- phenacite (Be2SiO4): harmonic phonons in HSE06 (as a correction to r²SCAN's) wavenumber of the lowest-lying q = 0 optical phonon at the HSE06 level (negative for an unstable mode) 161 cm^-1, maximum HSE06 phonon frequency at Γ (no NAC) 1037 cm^-1, wavenumber of the softest cell-doubling phonon with the HSE06 hybrid functional (negative when imaginary) 103 cm^-1, HSE06 most negative phonon frequency (0 if no imaginary modes) 0 cm^-1, HSE06 phonon cutoff frequency ω_max 1125 cm^-1, mean phonon wavenumber at the HSE06 level 600 cm^-1